glassy germanium-phosphorus-selenium (36 at.% Ge, 11 at.% P and 53 at.% Se) was studied in r2SCAN with HSE06's shift (remark: a learned potential made the glass; this method failed a lab check: Tauc gap, between like materials), where its calculated Tauc band gap equals 1.201 eV. glassy Si27.4Al12.9O30.4N29.2 was studied in r2SCAN with HSE06's shift (remark: a learned potential made the glass), where its calculated Tauc band gap equals 4.950 eV and its refractive index at a wavelength of 633 nm equals 1.817.